Calculated properties

We ran PBEsol on Li2CoN (Immm) and found that its net spin moment is 0.0 Bohr magnetons per atom.
We ran r2SCAN on Mn5Pt5Sb4 (I-4, No. 82) (remark: the magnetic order is undecided) and found that its net spin moment is 0.0 Bohr magnetons per atom.
We ran r2SCAN on Ga5O7(OH) (P6_3mc, No. 186) and found that its net spin moment is 0.0 Bohr magnetons per atom.
When Sr2AlRuO6 (R-3m, No. 166) is calculated with r2SCAN, the net spin moment is 0.0 Bohr magnetons per atom.
When Ce2SbBr2 (P-3m1, No. 164) is calculated with r2SCAN+rVV10, the net spin moment is 0.0 Bohr magnetons per atom.
We ran r2SCAN on Ni5RhPt6 (Immm, No. 71) and found that its net spin moment is 0.6 Bohr magnetons per atom.
When Fe2Pt8Zn (C2/m, No. 12) is calculated with r2SCAN, the net spin moment is 0.8 Bohr magnetons per atom.
We ran BLYP on beta-FeSO4 (remark: in its own antiferromagnetic order) and found that its net spin moment is 0.0 Bohr magnetons per atom.